Calculated properties

With r²SCAN+rVV10, we obtain for C20H16Cl2N2O4Zn2 in P-1, #2 an elastic constant (C44) of 17.5 GPa, an elastic constant (C55) of 6.8 GPa, an elastic constant (C66) of 8.7 GPa, an elastic constant (C14) of -10.2 GPa, an elastic constant (C15) of -0.3 GPa and an elastic constant (C16) of -2.8 GPa.